Computed values

Task: estimate the DFT (r2SCAN) result for BaPt4Zn6 (#187).
Answer: Drude plasma frequency 3.94 eV, root mean square (RMS) electron velocity on the Fermi surface 5.36 ×10⁵ m/s, ρλ 18.9 ×10⁻¹⁶ Ω m², lowest Drude plasma frequency 3.22 eV, ħω_p (max) 5.07 eV and ρ0λ along the best axis 12.4 ×10⁻¹⁶ Ω m²

Task: estimate the DFT (r2SCAN) result for SrScIn (#129).
Answer: Drude plasma frequency 0.46 eV, root mean square (RMS) electron velocity on the Fermi surface 1.71 ×10⁵ m/s, ρλ 487 ×10⁻¹⁶ Ω m², lowest Drude plasma frequency 0.45 eV, ħω_p (max) 0.47 eV and ρ0λ along the best axis 472 ×10⁻¹⁶ Ω m²